First-principles data

Formula	Space group	Functional	Result
B2 ErZn	Pm-3m	MACE-MPA-0 (machine-learned potential)	volume of the unit cell 43.93 Å³; number of formula units Z 1
thallium fluoride	P4/nmm, No. 129	r²SCAN+rVV10	cell volume (Z = 2) 81.36 Å³
HgB$_{2}$O$_{3}$F$_{2}$	C2, No. 5	r²SCAN+rVV10	unit cell volume (Z = 2) 169.6 Å³
Mo$_{4}$Nb	I4/m, No. 87	PET-OMat-S (machine-learned potential)	volume of the unit cell 162.5 Å³; number of atoms in the cell 10; volume per atom 16.25 Å³